Calculated properties

When electrons in ZnMgGe2O6 (space group C2/c) is calculated with HSE06 + SOC, the thermopower at 600 K for a doping level of 1e+18 cm⁻³ is -445 μV K⁻¹, the thermopower at 600 K for a doping level of 1e+19 cm⁻³ is -252 μV K⁻¹ and the thermopower at 600 K for a doping level of 1e+20 cm⁻³ is -92 μV K⁻¹. When amorphous Hf65Al20Si15 oxynitride with 50% N is calculated with r2SCAN+rVV10 (remark: a learned potential made the glass; this method failed its lab check; its conductivities tend to be low), the kAF (T = 100 K) is 0.349 W m⁻¹ K⁻¹, the kAF (T = 150 K) is 0.490 W m⁻¹ K⁻¹, the kAF (T = 200 K) is 0.606 W m⁻¹ K⁻¹, the kAF (T = 250 K) is 0.696 W m⁻¹ K⁻¹, the kAF (T = 400 K) is 0.851 W m⁻¹ K⁻¹ and the kAF (T = 500 K) is 0.902 W m⁻¹ K⁻¹. We ran WC on Zn3Au2Ni3 (space group P-4m2) and found that its DOS within ~0.4 eV of EF is 0.608 states/eV per atom. When ZnTe (space group P6422) (-2.4% biaxial strain in the (11-20) plane) is calculated with r2SCAN meta-GGA, the lowest Γ-point phonon frequency excluding acoustic modes (imaginary reported as negative) is 50.39 cm⁻¹. We ran r2SCAN + SOC on Li2PbCeBr8 (space group P-1) and found that its VB spin splitting is 0.00 meV, its valence-band spin-splitting coefficient α is 0.00 eV Å, its SOC-induced conduction-band spin splitting is 0.00 meV and its spin-splitting coefficient αCB is 0.00 eV Å. We ran r2SCAN meta-GGA on TaInSe2 (space group P-6m2) and found that its In 5s partial density of states at the Fermi level per eV per In atom is 0.041, its In 5p partial density of states at the Fermi level per eV per In atom is 0.45, its Ta 5d partial density of states at the Fermi level per eV per Ta atom is 0.57 and its Se 4p partial density of states at the Fermi level per eV per Se atom is 0.15. We ran r2SCAN meta-GGA on AlPd6Ba2P (space group R-3m) and found that its magnitude of the Al quadrupole coupling constant is 20.1 MHz, its highest nuclear quadrupole resonance frequency of aluminum is 6.03 MHz, its principal EFG component Vzz at the P site is 1.47 ×10²¹ V/m² and its asymmetry parameter η of the P EFG tensor is 0.00. When Ni2CaNaN2 (space group P4_2/nnm) (double counting: fixed, bands: r2scan, kelvin: 600) is calculated with r2SCAN+DMFT at 600 K with a fixed double counting, paramagnetic, the DMFT spectral gap in the paramagnetic state is 0.0 eV, the DMFT mass enhancement 1/Z is 1.42, the Sommerfeld coefficient γ per formula unit from DMFT is 8.3 mJ/(mol K²), the largest PM-state long-lived site magnetic moment along one axis calculated with DMFT is 0.14 μB and the highest DMFT-calculated instantaneous local moment along the quantization axis is 1.10 μB. When orthorhombic BaSi2(010) is calculated with r2SCAN meta-GGA, the surface formation energy is 0.5 J m-2. We ran TM on VAu3Te4 (space group P-43m) and found that its volume is 29 A^3/atom. We ran r2SCAN+rVV10 shifted to the HSE06 gap on ZnMgTe2 (space group P3m1) and found that its static index of refraction (electronic only) is 2.49, its ε∞ is 6.19, its index of refraction n for 589 nm light is 2.71, its birefringence Δn at long wavelengths is 0.009, its optical anisotropy Δn (589 nm) is 0.046 and its direct absorption onset at α = 1 μm⁻¹ is 2.35 eV. We ran r2SCAN+rVV10 on the (10-1) surface of AuSe4S2Br2 (space group P-1) and found that its surface formation energy is 0.2 J m-2. We ran r2SCAN+rVV10 on Ba2La2Sb2O (space group I4/mmm) and found that its volume magnetization μ0M is 0.024 T and its DOS spin polarization at EF is -7 %. We ran r2SCAN meta-GGA on Np2Ba3O7 (space group I4/mmm) and found that its mh* (ab plane) is 3.0 m_0 and its hole mass parallel to the c-axis is 11 m_0. When Al2CuAsSe2 (space group I-4m2) is calculated with HSE06 + SOC, the intrinsic σ/τ at 900 K is 8.2e-05 ×10¹⁸ per Ω m s. We ran r2SCAN+rVV10 on CsZnGaBr4 (space group P21/m) and found that its nearest-neighbour bond length d(Zn–Br) is 2.38 Å, its nearest-neighbour bond length d(Ga–Br) is 2.90 Å and its nearest-neighbour bond length d(Cs–Br) is 3.52 Å. When Y_Zr–Sr_Zr in m-ZrO2 is calculated with HSE06 hybrid DFT (remark: the host may rearrange around Sr_Zr–Y_Zr(-1)), the metastable (-/2-) defect level above the top of the valence band is 2.19 eV and the metastable (-/2-) defect level below the bottom of the conduction band is 3.01 eV. We ran r2SCAN meta-GGA on Mg2STe (space group P3m1) (+1.5% biaxial strain in the (0001) plane) and found that its volume is 28 A^3/atom. We ran r2SCAN meta-GGA on CuGd2O4 (space group Cmce) and found that its log-log slope of magnetic moment versus volume is 0.04 and its K is 128 GPa. We ran r2SCAN meta-GGA on Pd3Nb12Ta (space group Pmmm) and found that its average volume of tantalum atoms by Bader partitioning is 20.0 Å^3, its average volume of niobium atoms by Bader partitioning is 16.6 Å^3 and its average volume of palladium atoms by Bader partitioning is 21.0 Å^3. When CdPb3Se4 (space group Amm2) (P = 1 GPa) is calculated with r2SCAN+rVV10, the E_onset (α = 10 μm⁻¹) is 1.720 eV, the R at 589 nm is 47.62 %, the index of refraction n for 589 nm light is 4.906, the index of refraction n for 193 nm light is 1.045 and the optical extinction coefficient at a wavelength of 193 nm is 1.815. When Bi2MgCaBa (space group Cmc2_1) is calculated with r2SCAN+rVV10, the polar double-well depth (upper bound) is 35.1 meV atom⁻¹ and the E_nonpolar − E_polar is 35.1 meV atom⁻¹. We ran HSE06 hybrid DFT on C_i–Al_Si in Si (remark: Al_Si–C_i(+1) can rearrange into a lower defect; Al_Si–C_i can rearrange into a lower defect) and found that its net spin magnetic moment ms at defect charge +1 is 0 μB. We ran r2SCAN meta-GGA on NpLa2TlO8 (space group P2/m) and found that its m*h (11° off [10−1]) is 1.5 m_0, its hole eff. mass (23° from bc-plane normal) is 2.2 m_0 and its hole effective mass along b is 2.8 m_0. When In4LaBa (space group F-43m) is calculated with r2SCAN meta-GGA, the enthalpy of formation is -0.6 eV/atom. We ran HSE06 hybrid DFT on ZrPaBr5 (space group P2_1/m) and found that its calculated VBM–CBM gap is 0.2 eV. When CoMo (space group P4/mmm) is calculated with optB88-vdW, the lowest Γ-point phonon frequency excluding acoustic modes (imaginary reported as negative) is 165.0 cm⁻¹. We ran r2SCAN+U on MnO2H (space group Pnma) and found that its rms vibrational amplitude of H in the a direction at 298 K is 0.149 Å, its H rms displacement from equilibrium along b, ⟨u_b²⟩^(1/2), at 298 K is 0.139 Å and its H c-axis RMS displacement at 298 K is 0.108 Å. When WOF4 (space group P-1) is calculated with HSE06+D3 (remark: D3 may have made this false), the a-axis length is 5.090 Å, the b-axis lattice constant is 8.638 Å, the lattice parameter c is 8.661 Å, the unit-cell parameter α is 112.34 °, the lattice parameter β is 93.07 ° and the interaxial angle gamma is 93.40 °. When zincochromite (Cr2ZnO4) is calculated with r2SCAN+U, the number of 3d electrons per zinc atom in filled states is 9.9, the centre of gravity of the occupied Zn 3d states with respect to the top of the valence band is -5.17 eV, the number of 3d electrons per chromium atom in filled states is 4.1, the centre of gravity of the occupied Cr 3d states with respect to the top of the valence band is -2.21 eV, the number of 2p electrons per oxygen atom in filled states is 5.1 and the centre of gravity of the occupied O 2p states with respect to the top of the valence band is -3.81 eV. We ran r2SCAN meta-GGA on zircon-type VTbO4 (calculated at 600 K) and found that its κL,a is 3.9 W m⁻¹ K⁻¹, its κL along b is 3.9 W m⁻¹ K⁻¹ and its lattice thermal conductivity along [001] is 5.0 W m⁻¹ K⁻¹. When Sn2Pd4Mg (space group R-3m) is calculated with r2SCAN meta-GGA, the unscreened Drude plasma energy is 6.55 eV, the smallest principal value of unscreened ħω_p is 6.00 eV, the lowest bulk plasmon energy is 12.15 eV, the quasi-static Q_LSPR (−ε1/ε2) at 633 nm is 1.7, the solar absorptivity of the opaque material is 27 % and the daylight transmittance of a 10 nm film is 59 %.